Crystal, Symmetry, Functional, Remark, Result
BaCePd₂As₂, No. 164, r2SCAN, -, magnetic moment 0.00 μB per formula unit
CrFe₅Cu₂, No. 139, r2SCAN, doubtful; another spin order may be lower, magnetic moment 10.48 μB/formula unit